{"compound": "KTl2TbBr6", "space_group": "R3", "method": "r2SCAN+rVV10", "remark": "4f levels left out", "energy above the convex hull [meV/atom]": 35, "calculated density [g cm⁻³]": 4.95, "heat of formation with spin-orbit effects included [eV/atom]": -1.590}
{"compound": "NiBiCaO5", "space_group": "No. 14", "method": "r2SCAN+U", "energy above the convex hull [meV/atom]": 156, "calculated density [g cm⁻³]": 5.34, "heat of formation with spin-orbit effects included [eV/atom]": -1.443}
{"compound": "BaKPSe4", "space_group": "No. 62", "method": "r2SCAN+rVV10", "energy above the convex hull [meV/atom]": 0.0, "energy of cohesion [eV/atom]": 3.71, "calculated density [g cm⁻³]": 4.02}
{"compound": "Ba6CmO8", "space_group": "Fm-3m", "method": "r2SCAN meta-GGA", "energy above the convex hull [meV/atom]": 41, "energy of cohesion [eV/atom]": 5.40, "calculated density [g cm⁻³]": 6.15, "M_tot [μB per formula unit]": 6, "heat of formation with spin-orbit effects included [eV/atom]": -2.835}
{"compound": "Ca2FeReO6", "space_group": "P21/c", "method": "r2SCAN+U", "energy above the convex hull [meV/atom]": 0.0, "calculated density [g cm⁻³]": 5.96, "heat of formation with spin-orbit effects included [eV/atom]": -2.482}
{"compound": "YH2Br", "space_group": "No. 164", "method": "r2SCAN+rVV10", "energy above the convex hull [meV/atom]": 0.0, "energy of cohesion [eV/atom]": 3.89, "calculated density [g cm⁻³]": 4.54}
{"compound": "Ba2AtBrF2", "space_group": "No. 99", "method": "r2SCAN+rVV10", "energy above the convex hull [meV/atom]": 14, "calculated density [g cm⁻³]": 5.93, "heat of formation with spin-orbit effects included [eV/atom]": -3.231}
{"compound": "PuTiF6", "space_group": "P-1", "method": "r2SCAN+U", "energy above the convex hull [meV/atom]": 94, "calculated density [g cm⁻³]": 5.23}
{"compound": "AlMnGd3S7", "space_group": "No. 173", "method": "r2SCAN meta-GGA", "energy above the convex hull [meV/atom]": 2, "energy of cohesion [eV/atom]": 5.23, "calculated density [g cm⁻³]": 5.09}
{"compound": "C3H7MnNO6", "space_group": "Pna21", "method": "r2SCAN+U+rVV10", "energy above the convex hull [meV/atom]": 102, "calculated density [g cm⁻³]": 2.06}
{"compound": "PrRbTe4", "space_group": "No. 125", "method": "r2SCAN+rVV10", "remark": "4f levels left out", "energy above the convex hull [meV/atom]": 1, "calculated density [g cm⁻³]": 5.57, "heat of formation with spin-orbit effects included [eV/atom]": -1.137}
{"compound": "Bi2CdSe4", "space_group": "C2/m", "method": "r2SCAN+rVV10", "energy above the convex hull [meV/atom]": 5, "energy of cohesion [eV/atom]": 2.98, "calculated density [g cm⁻³]": 7.31, "heat of formation with spin-orbit effects included [eV/atom]": -0.440}
{"compound": "Ca2Cr3O8", "space_group": "P-1", "method": "r2SCAN+U", "energy above the convex hull [meV/atom]": 63, "calculated density [g cm⁻³]": 3.97}
{"compound": "Sc3CeRb3Se8", "space_group": "No. 166", "method": "r2SCAN+rVV10", "energy above the convex hull [meV/atom]": 16, "energy of cohesion [eV/atom]": 4.60, "calculated density [g cm⁻³]": 4.38}
{"compound": "CoO2F2", "space_group": "No. 13", "method": "r2SCAN+U+rVV10", "energy above the convex hull [meV/atom]": 8, "calculated density [g cm⁻³]": 3.15}
{"compound": "ZnBa3ON2", "space_group": "No. 123", "method": "r2SCAN meta-GGA", "energy above the convex hull [meV/atom]": 9, "energy of cohesion [eV/atom]": 4.07, "calculated density [g cm⁻³]": 5.60}
{"compound": "C6H4N2S3", "space_group": "No. 9", "method": "r2SCAN+rVV10", "energy above the convex hull [meV/atom]": 288, "energy of cohesion [eV/atom]": 4.83, "calculated density [g cm⁻³]": 1.76}
{"compound": "NiZn2F6", "space_group": "No. 12", "method": "r2SCAN+U", "energy above the convex hull [meV/atom]": 105, "calculated density [g cm⁻³]": 4.66}
{"compound": "NaTi2O6As", "space_group": "No. 15", "method": "r2SCAN meta-GGA", "energy above the convex hull [meV/atom]": 72, "energy of cohesion [eV/atom]": 5.61, "calculated density [g cm⁻³]": 3.44}
{"compound": "Fe2Ba3TeO9", "space_group": "No. 186", "method": "r2SCAN+U", "energy above the convex hull [meV/atom]": 0.0, "calculated density [g cm⁻³]": 6.40, "heat of formation with spin-orbit effects included [eV/atom]": -2.330}
{"compound": "Pb7SnTe8", "space_group": "Fm-3m", "method": "r2SCAN+rVV10", "energy above the convex hull [meV/atom]": 2, "energy of cohesion [eV/atom]": 3.29, "calculated density [g cm⁻³]": 7.93, "heat of formation with spin-orbit effects included [eV/atom]": -0.380}
{"compound": "Ga2CaCl8", "space_group": "No. 15", "method": "r2SCAN+rVV10", "energy above the convex hull [meV/atom]": 0.0, "energy of cohesion [eV/atom]": 3.50, "calculated density [g cm⁻³]": 2.58}
{"compound": "CeLaK2S4", "space_group": "No. 10", "method": "r2SCAN+rVV10", "energy above the convex hull [meV/atom]": 0.0, "energy of cohesion [eV/atom]": 5.01, "calculated density [g cm⁻³]": 3.56}
{"compound": "K2Te2O7", "space_group": "No. 74", "method": "r2SCAN meta-GGA", "energy above the convex hull [meV/atom]": 0.0, "energy of cohesion [eV/atom]": 3.74, "calculated density [g cm⁻³]": 4.86, "heat of formation with spin-orbit effects included [eV/atom]": -1.350}